Ba2V3O9 (P21), +1% biaxial strain in the (001) plane, other dimensions held by HSE12 → net magnetization 0.07 μB/atom
MnHCO3 (#14) by r2SCAN+U+rVV10 → net magnetization 0.00 μB/atom
Bi2Co2O7 (#227) by r2SCAN+U → net magnetization 0.18 μB/atom
VF4 (#14), FM ordering by TPSSh → net magnetization 0.20 μB/atom